Calculated properties

- Sc3Fe2Ge3 in Cmcm: r2SCAN G-modulus 56.1 GPa, Young modulus 142 GPa, Poisson coefficient 0.27, ρ<sub>calc</sub> 5.65 g/cm3, inverse volume compressibility 100 GPa, universal anisotropy index A^U 1.5
- La3O2F5 in Pnma: r2SCAN G-modulus 34.6 GPa, Young modulus 87.3 GPa, Poisson coefficient 0.26, ρ<sub>calc</sub> 5.85 g/cm3, inverse volume compressibility 59.4 GPa, universal anisotropy index A^U 0.39
- Ta<sub>2</sub>AuAgS<sub>4</sub> in P-3m1: r2SCAN G-modulus 40.3 GPa, Young modulus 108 GPa, Poisson coefficient 0.34, ρ<sub>calc</sub> 8.81 g/cm3, inverse volume compressibility 105 GPa, universal anisotropy index A^U 4.3
- Y<sub>5</sub>Ca in Amm2: r2SCAN G-modulus 24.6 GPa, Young modulus 60.3 GPa, Poisson coefficient 0.22, ρ<sub>calc</sub> 3.89 g/cm3, inverse volume compressibility 36.3 GPa, universal anisotropy index A^U 0.06
- NiRuIrPt in P4mm: r2SCAN G-modulus 160 GPa, Young modulus 405 GPa, Poisson coefficient 0.26, ρ<sub>calc</sub> 16.9 g/cm3, inverse volume compressibility 284 GPa, universal anisotropy index A^U 0.24
- Sr2In3 in Fdd2: r2SCAN G-modulus 21.9 GPa, Young modulus 54.3 GPa, Poisson coefficient 0.24, ρ<sub>calc</sub> 5.39 g/cm3, inverse volume compressibility 35.2 GPa, universal anisotropy index A^U 0.47
- ZrMg<sub>2</sub>S<sub>3</sub> in P-3m1: r²SCAN+rVV10 G-modulus 63 GPa, Young modulus 157 GPa
- SnPt<sub>2</sub>Gd in P6<sub>3</sub>/mmc: r2SCAN G-modulus 52 GPa, Young modulus 138 GPa
- C<sub>8</sub>H<sub>10</sub>KNO<sub>6</sub>S in P-1: r²SCAN+rVV10 G-modulus 7.5 GPa, Young modulus 19.8 GPa, Poisson coefficient 0.33, ρ<sub>calc</sub> 1.77 g/cm3, inverse volume compressibility 18.4 GPa, universal anisotropy index A^U 1.4
- Ga<sub>2</sub>Rh<sub>2</sub>Mg in P4/mbm: r2SCAN G-modulus 39.5 GPa, Young modulus 109 GPa, Poisson coefficient 0.38, ρ<sub>calc</sub> 8.27 g/cm3, inverse volume compressibility 158 GPa, universal anisotropy index A^U 14
- SrMgRh2Ge2 in P4mm: r2SCAN G-modulus 36.3 GPa, Young modulus 92.2 GPa, Poisson coefficient 0.27, ρ<sub>calc</sub> 6.22 g/cm3, inverse volume compressibility 61.4 GPa, universal anisotropy index A^U 1.3
- AuNdSb<sub>2</sub> in P4/nmm: r²SCAN+rVV10 G-modulus 32.6 GPa, Young modulus 86.0 GPa, Poisson coefficient 0.32, ρ<sub>calc</sub> 9.69 g/cm3, inverse volume compressibility 77.9 GPa, universal anisotropy index A^U 0.26
- Ti2TcAl in Fm-3m: r2SCAN G-modulus 71.4 GPa, Young modulus 188 GPa
- BaSn(PO4)2 in P-3: r2SCAN G-modulus 41.0 GPa, Young modulus 98.1 GPa, Poisson coefficient 0.20, ρ<sub>calc</sub> 4.51 g/cm3, inverse volume compressibility 53.6 GPa, universal anisotropy index A^U 0.36 [experiment: BaSn(PO4)2 (C2/m): density = 4.369 g/cm³ (single crystal, 298 K, X-ray density, single-crystal X-ray diffraction)]
- Bi<sub>3</sub>In in C222: r²SCAN+rVV10 G-modulus 8.1 GPa, Young modulus 23.1 GPa, Poisson coefficient 0.42, ρ<sub>calc</sub> 9.87 g/cm3, inverse volume compressibility 50.4 GPa, universal anisotropy index A^U 9.7
- ordered Sr<sub>0.75</sub>Ca<sub>0.25</sub>Rh<sub>2</sub> in R3m: r2SCAN G-modulus 40.5 GPa, Young modulus 109 GPa, Poisson coefficient 0.35, ρ<sub>calc</sub> 8.37 g/cm3, inverse volume compressibility 122 GPa, universal anisotropy index A^U 0.04